First-principles data

Ge9Sn (R3m, No. 160) | r²SCAN | lowest optical phonon frequency at Γ (imaginary shown as negative): 41.85 1/cm
KLiNaS4V (I-4, No. 82) | r²SCAN | lowest optical phonon frequency at Γ (imaginary shown as negative): 79.65 1/cm | one-third of the trace of the high-frequency dielectric tensor: 4.462 | orientationally averaged refractive index in the long-wavelength limit: 2.112
NbS4Y (P2/c, No. 13), on the lattice of LaNbS4 | PET-MAD-S 1.6 (machine-learned potential) | lowest optical phonon frequency at Γ (imaginary shown as negative): 70.06 1/cm
wurtzite indium nitride (P6_3mc, No. 186), -2.4% uniaxial strain along [11-20] | GGA-PBEsol | lowest optical phonon frequency at Γ (imaginary shown as negative): 80.38 1/cm